DFT results

We ran r²SCAN, harmonic on C15 ScIr2 (Fd-3m) and found that its softest optical mode frequency at the Γ point (r2SCAN, negative for an unstable mode) is -48 cm^-1, its frequency of the top phonon branch at Γ at the r2SCAN level, ignoring LO-TO splitting is 257 cm^-1, its lowest r2SCAN phonon frequency at zone-boundary points q = G/2 (negative if imaginary) is -35 cm^-1, its wavenumber of the largest imaginary mode at the r²SCAN level (written as negative, 0 if absent) is -48 cm^-1 and its maximum phonon wavenumber at the r2SCAN level is 257 cm^-1.
We ran DD-RSH-CAM on interstitial H in Ca2Al2O5 (Ima2) and found that its (+/−) thermodynamic transition level above the valence band edge is 4.36 eV and its (+/−) thermodynamic transition level below the conduction band edge is 2.78 eV.
We ran DFT-r2SCAN on Nb3Mn8Al (#8) and found that its ⟨V_Bader⟩(Nb) is 16.1 Å^3, its ⟨V_Bader⟩(Mn) is 13.8 Å^3 and its ⟨V_Bader⟩(Al) is 12.5 Å^3.
When KCa2(HPO4)(H2PO4)3·2H2O (#1) is calculated with DFT-HSE06, the high-frequency relative permittivity is 2.33, the refractive index (RI) is 1.53, the Δn is 0.022, the reflectance R (hν < Eg) is 0.043 and the electronic polarizability is 27.9 Å³ per formula unit. Experiment gives H7KCa2(PO4)4(H2O)2 (phase not stated) a refractive index of 1.545 (at 589 nm, greatest principal value).
When calcium magnesium orthosilicate olivine is calculated with DFT-r2SCAN, the constant-volume specific heat capacity at 298 K is 0.774 J/(g K).
When ordered SrAl0.5Ga0.5SnH (#156) is calculated with DFT-PBEsol, the ΔHf is -0.5 eV per atom.
We ran DFT-r2SCAN on La2Pd4ZnGe3 (P-4m2) and found that its ΔHf is -0.9 eV per atom.
We ran DFT-r2SCAN on AlAsO4 (aluminum arsenate) (#65) (for T = 600 K) and found that its lattice thermal conductivity (kL) is 21 W/(m·K), its κ_lat without phonon-isotope scattering is 21 W/(m·K), its phonon thermal conductivity κph in grains of size 100 nm is 14 W/(m·K), its lattice contribution to the thermal diffusivity is 5.1 mm²/s, its volumetric specific heat at constant volume is 4.08 MJ/(m³ K) and its anharmonic phonon linewidth as a percentage of phonon frequency (weighted by heat capacity) is 1.9.